Simulation summary

compound; space group; case; method; remark; result
F-terminated diamond(111) covered by Nb; -; -; r²SCAN with HSE06 band edges; this method failed its lab check; "n-type barrier height 0.82 eV; p-type barrier height 4.48 eV"
AgHg2InSe4; Cm; -; r²SCAN + spin-orbit coupling; The undoped crystal's own electrons and holes change the coefficient by 10 μV/K or more up to 10¹⁹ per cm³ at 300 K, up to 10²⁰ at 600 K and up to 10²⁰ at 900 K, and the second set's often at heavier doping and lower temperature too. Those values, of which some even have their sign reversed, hang on the gap, and on giving electrons and holes the same relaxation time. r2SCAN usually makes a gap too narrow. HSE06 gives these bands a gap of 0.23 eV; "Seebeck coefficient along the maximum-conductivity direction at zero doping and T = 300 K 10 μV/K; Seebeck coefficient along the maximum-conductivity direction at zero doping and T = 600 K 25 μV/K; Seebeck coefficient along the maximum-conductivity direction at zero doping and T = 900 K 28 μV/K; undoped Seebeck coefficient along the second-best conducting direction at 300 K -95 μV/K; undoped Seebeck coefficient along the second-best conducting direction at 600 K -102 μV/K; undoped Seebeck coefficient along the second-best conducting direction at 900 K -107 μV/K"
Pt5RhSe12; C2/m; -; r²SCAN+rVV10; -; D(EF) 0.20 per eV per atom
AgAlSiS4; I-4; -; GGA-PBEsol; -; formation enthalpy -0.72 eV atom⁻¹
K3LiNp2Se6; C2/m; -; r²SCAN+rVV10 shifted to the HSE06 gap; -; "zero-frequency electronic refractive index 2.28; electronic dielectric constant 5.21; n(589 nm) 2.48; Δn(λ → ∞) 0.176; birefringence at 589 nm 0.301; optical absorption edge at 1 μm⁻¹ (direct transitions only) 2.34 eV"
BaZnSi3O8; P-1; CB electrons; r²SCAN + spin-orbit coupling; -; "Seebeck coefficient S at T = 900 K and doping concentration 1e+18 cm⁻³ -542 μV/K; Seebeck coefficient S at T = 900 K and doping concentration 1e+19 cm⁻³ -345 μV/K; Seebeck coefficient S at T = 900 K and doping concentration 1e+20 cm⁻³ -162 μV/K"
NiSn4; I4/mmm; biaxial ε∥ = +1.2%, (001) plane; PBEsol+DMFT; -; "largest lasting magnetic moment of any d shell in the paramagnetic regime 0.040 μ_B; highest instantaneous on-site magnetic moment of the d electrons 0.950 μ_B; effective mass enhancement 1.081"
AgC3N2H6S; P-1; -; r²SCAN+rVV10; -; "layer thickness z_max − z_min from atomic coordinates 6.15 Å; repeat distance per layer in the bulk 6.70 Å; d_min (interlayer, atom to atom) 2.30 Å"
LaPt2Ga3; Cmcm; -; r²SCAN; -; "bare Drude plasma energy 3.54 eV; minimum unscreened plasma energy over polarizations 2.87 eV; energy of the lowest-lying plasmon 13.46 eV; Q_LSP (−ε′/ε″) at 633 nm 0.09; solar absorptance αs (opaque) 45 %; luminous transmittance T_lum for a 10 nm thin film 25 %"
Hf4AuInC2; P-6m2; -; r²SCAN; -; "ωp 3.93 eV; RMS Fermi velocity 3.98 ×10⁵ m/s; λ × ρ0 14.3 ×10⁻¹⁶ Ω m²; smallest intraband plasma frequency 2.28 eV; maximum plasma frequency 4.53 eV; resistivity–mean free path product along the best axis 10.9 ×10⁻¹⁶ Ω m²"
InAs(110) covered by LaC2; -; -; r²SCAN; -; interfacial energy -0.60 J/m^2
CoCu8; I4/mmm; -; DFT-LDA; doubtful: it includes the strain energy of another functional's geometry; formation enthalpy 0.11 eV atom⁻¹
Ca3Al2(SeO3)6; R-3c; for T = 600 K; r²SCAN; -; "a-axis lattice thermal conductivity of a single 100 nm grain 1.7 W/m·K; phonon thermal conductivity in the b direction inside one 100 nm grain 1.7 W/m·K; κL along c in a single 100 nm grain 1.2 W/m·K"
KAlGeO4; P63; -; r²SCAN; -; "mh (∥ ab) 8.7 m_e; hole mass parallel to the c-axis 1.6 m_e"
MnGeF4; C2/c; -; r²SCAN+U; -; "effective hole mass along a direction tilted 10° from the c axis 1.9 m_e; m* of holes at 10° from the normal to (100) 25 m_e"
monoclinic ZrO2; P21/c; La on Zr's site next to N on O's site; HSE; -; "binding energy Eb (isolated defects minus complex) for Fermi energy at mid-gap -0.37 eV; binding energy Eb (isolated defects minus complex) for Fermi energy at the conduction band edge -0.37 eV; binding energy Eb (isolated defects minus complex) for neutral defects 1.95 eV"
BaSr2AlO4F; I4/mcm; Zn-for-Al substitution, 1 out of 4; DD-r²SCANH; -; "net magnetic moment of the simulation cell (spin only) 1 μ_B; highest spin magnetic moment among all atomic sites 0.221 μ_B"
Sc2Co; I4/mcm; -; r²SCAN; -; "elastic stiffness constant C11 111 GPa; elastic stiffness constant C12 67.8 GPa; elastic stiffness constant C13 40.0 GPa; elastic stiffness constant C33 155 GPa; elastic stiffness constant C44 1.8 GPa; elastic stiffness constant C66 21.2 GPa"
xenotime-type scandium arsenate; -; Mg-for-Sc substitution, growth conditions giving the lowest defect formation energy; r²SCAN with HSE06 band edges; -; formation energy (EF = Eg/2) 0.53 eV
pseudowollastonite (calcium metasilicate); C2/c; O vacancy defect, 8f site at (0.15, 0.15, 0.19); HSE; further charges may be stable; "transition level ε(+/0) measured from the VBM 3.04 eV; donor ionization energy (+/0) 3.50 eV"
InSiTe3; C2/m; Te vacancy defect, 4i site at (0.25, 0, 0.26); HSE; further charges may be stable; "transition level ε(2+/0) measured from the VBM 0.39 eV; transition level ε(2+/0) measured down from the CBM 0.71 eV"
Hf3P; Cmcm; neutral P vacancy defect, in the hafnium-rich limit, using a cell of 24 atoms; r²SCAN+SOC; doubtful: it includes the strain energy of another functional's geometry; formation energy E_f 1.38 eV
lisiguangite (BiCuPtS3); -; -; r²SCAN + spin-orbit coupling; The undoped crystal's own electrons and holes change the coefficient by 10 μV/K or more up to 10¹⁹ per cm³ at 600 K and up to 10²⁰ at 900 K, and the second set's often at heavier doping and lower temperature too. Those values, of which some even have their sign reversed, hang on the gap, and on giving electrons and holes the same relaxation time. r2SCAN usually makes a gap too narrow; "S (undoped, τ ∝ 1/DOS, 300 K) -480 μV/K; S (undoped, τ ∝ 1/DOS, 600 K) -296 μV/K; S (undoped, τ ∝ 1/DOS, 900 K) -193 μV/K"
Sr2AlIrO6; Fm-3m; -; r²SCAN; -; "Sr 4d projected DOS at the Fermi level (states/eV per Sr atom) 0.044; Al 3p projected DOS at the Fermi level (states/eV per Al atom) 0.014; Ir 5d projected DOS at the Fermi level (states/eV per Ir atom) 1.41; O 2p projected DOS at the Fermi level (states/eV per O atom) 0.20"